| crystal | space group | theory | result |
|---|---|---|---|
| Ta4MoSb4 | I4/m | DFT (r2SCAN) | unit cell volume (18 atoms) 378.0 Å³ |
| Ba₂SbBr | R3̄m | DFT (r2SCAN) | unit cell volume (hexagonal axes, Z = 3) 512.9 Å³; volume per atom 42.74 Å³ |
| Y₂CoIr₂Ni | C2/m | DFT (PBEsol) | unit cell volume (12 atoms) 192.0 Å³ |
| MoSi2-type Hf₂Cu | I4/mmm | HSEsol | unit cell volume 110.5 Å³; number of atoms in the cell 6 |
| Ge₇Si₅ | Cm | DFT (PBEsol) | unit cell volume (24 atoms) 519.8 Å³ |
| GaSn₂Br₅ | I4/mcm | r2SCAN+rVV10 | unit cell volume 939.8 Å³; number of formula units Z 4 |
| Cu₂In₃Au₂ | C2/m | hybrid DFT (HSE06) | unit cell volume 261.8 Å³; number of formula units Z 2 |
| FeNi₃B₂ | Fmm2 | DFT (r2SCAN) | unit cell volume (Z = 4) 209.5 Å³ |
| MgSc2O | R-3m | DFT (r2SCAN) | unit cell volume (hexagonal axes, 12 atoms) 206.9 Å³ |
| MoAg2 | Cmcm | N12 | unit cell volume 199.0 Å³; number of formula units Z 4 |
| ScGaAl₂N₄ | P2/m | DFT (PBEsol) | unit cell volume 74.60 Å³; number of formula units Z 1 |
| W₂MoO₉ | Cmmm | DFT (PBE) | unit cell volume 368.2 Å³; number of atoms in the cell 24 |
| SrHfN₂ | P4/nmm | DFT (PBEsol) | unit cell volume 131.6 Å³; number of atoms in the cell 8; volume per atom 16.45 Å³ |
| HgInAlSe4 | I-4 | HSE06+D3 | unit cell volume (14 atoms) 368.1 Å³; volume per atom 26.29 Å³ |
| zincblende GaSb | F4̄3m | DFT-LDA | unit cell volume 225.2 Å³; number of formula units Z 4 |
| PdAu₃ | Fmmm | hybrid DFT (HSE06) | unit cell volume 269.6 Å³; number of atoms in the cell 16 |
| WRh₂Al₃ | P4/mmm | PET-OMat-S (machine-learned potential) | unit cell volume (6 atoms) 84.87 Å³; volume per atom 14.15 Å³ |
| SnSi₃O₈ | C2 | DFT (PBE) | unit cell volume 351.3 Å³; number of atoms in the cell 24; volume per atom 14.64 Å³ |
| ZrAu₅ | P6̄2m | DFT (r2SCAN) | unit cell volume (Z = 1) 108.4 Å³ |
| BaHPO4·H2O | P21 | r2SCAN+rVV10 | unit cell volume 241.8 Å³; number of formula units Z 2; volume per atom 12.09 Å³ |
| Zr₅CuBi₃ | P6₃/mcm | DFT (r2SCAN) | unit cell volume 394.4 Å³; number of formula units Z 2 |
| CsKCd₂Sb₂ | P3̄m1 | r2SCAN+SOC | unit cell volume 225.6 Å³; number of formula units Z 1 |
| Ir2PtRuSi4 | Pm | SevenNet-l3i5 (machine-learned potential) | unit cell volume 114.9 Å³; number of formula units Z 1 |
| Ho3Tl2 | P4/mbm | DFT (PBE) | unit cell volume 287.8 Å³; number of atoms in the cell 10 |